Calculated properties

1. RbSrAsCl6 (P312): r2SCAN+rVV10 electron effective mass mn* (density of states) 2.5 mₑ, Nc at 300 K 9.9e+19 cm⁻³, energy separation to the next conduction band 0.18 eV, mh* 12 mₑ, hole density-of-states effective mass 9.1 mₑ, effective density of states at the valence band edge at 300 K 6.9e+20 cm⁻³
2. Rb4Sb2S5 (Cm): r2SCAN+rVV10 calculated energy band gap 2.46 eV
3. LaSc8 (I4/mmm): r2SCAN principal EFG component Vzz at the La site -0.75 ×10²¹ V/m², asymmetry parameter η of the La EFG tensor 0.33, size of the La NMR quadrupolar coupling CQ 3.75 MHz, highest NQR transition frequency for La 0.794 MHz
4. ZrVB3 (Cmcm): r2SCAN DOS at EF 0.20 per eV per atom
5. Cr (110) on an YVO4 (100) substrate: r2SCAN+rVV10 interface spacing 1.22 Å
6. BaSrAuGe (R3m): PET-MAD-S 1.6 (machine-learned potential) formation energy from the elements -0.66 eV/atom
7. ordered In0.5Ga0.5As, vacancy-mediated phosphorus diffusion on the arsenic sublattice, ordered zinc-blende, singly positive: r2SCAN (remark: this method missed its lab check) migration energy within the (0 0 1) plane 2.48 eV
8. chalcopyrite BeSiN2 (I-42d): PBEsol (remark: doubtful) directionally averaged hole effective mass (harmonic mean) 0.677 mₑ
9. CaMnC (P4/nmm): r2SCAN+rVV10 volume per atom 16.2 Å³ per atom
10. Mg2SnGeP4 (I-4), magnesium vacancy, 2a position (0, 0, 0), optimal growth conditions for forming this defect: r2SCAN with HSE06 band edges defect formation energy of the +4 charge state for EF at the valence band edge 1.46 eV, defect formation energy of the +3 charge state for EF at the valence band edge 1.39 eV, defect formation energy of the +2 charge state for EF at the valence band edge 1.37 eV, defect formation energy of the +1 charge state for EF at the valence band edge 2.06 eV, defect formation energy of the -1 charge state for EF at the valence band edge 3.75 eV, defect formation energy of the -2 charge state for EF at the valence band edge 4.74 eV
11. ordered ZrTe0.5Se0.5 (Pmc2_1): LAK average DOS within approximately ±0.4 eV of the Fermi level 0.378 states/eV per atom
12. beta-NaFeO2-type LiInS2: Boltzmann equation in r2SCAN wave-like tunneling fraction of the lattice thermal conductivity at 300 K from the Boltzmann transport equation with r2SCAN 1.54 %, κL,max/κL,min at 300 K (r2SCAN, BTE) 1.22, lattice thermal conductivity along the least conductive direction at 300 K (BTE, r2SCAN) 5.95 W/(m K), r2SCAN Boltzmann-equation mean phonon linewidth relative to frequency at 300 K 1.19 %, isotropic average of the lattice thermal conductivity at 300 K at the r2SCAN level 6.43 W/(m K) [experimental value: thermal conductivity = 0.076 W/(cm K)]
13. YZnPO (R-3m): r2SCAN Raman shift Δν̃ of the most intense peak 86 1/cm, percentage share of the strongest Raman line in the spectrum's area 33, Raman scattering efficiency S of the strongest mode 550 ×10⁻⁹ per cm per sr, differential Raman cross section per unit volume summed over all lines 1700 ×10⁻⁹ per cm per sr, average electronic contribution to the dielectric constant 7.65
14. Ba2SiS4 (Pnma), holes: HSE06 + spin-orbit coupling S (900 K, doping 1e+18 cm⁻³) 772 uV/K, S (900 K, doping 1e+19 cm⁻³) 573 uV/K, S (900 K, doping 1e+20 cm⁻³) 375 uV/K, S (900 K, doping 1e+21 cm⁻³) 176 uV/K
15. LaCo2B6 (Immm): r2SCAN ρλ product along the least favorable axis 56.5 ×10⁻¹⁶ Ω m²
16. Y2Ti4Ga3N3 (C2/c): r2SCAN Y-4d N(EF) per eV per Y atom 0.60, Ti-3d N(EF) per eV per Ti atom 0.86, Ga-4s N(EF) per eV per Ga atom 0.045, Ga-4p N(EF) per eV per Ga atom 0.18, N-2p N(EF) per eV per N atom 0.057